DFT results

| formula | symmetry | method | result |
|---|---|---|---|
| Na₂CaF₄ | I4₁/amd, No. 141 | r²SCAN | theoretical smallest direct band-gap energy E_g,dir 7.52 eV |
| Mg₂CoO₄ | P4₁22, No. 91 | r2SCAN+U | maximum local magnetic moment 0.99 μ_B; saturation magnetization 0.00 T; energy of the lowest non-ferromagnetic order relative to the ferromagnetic state -4 meV per magnetic atom |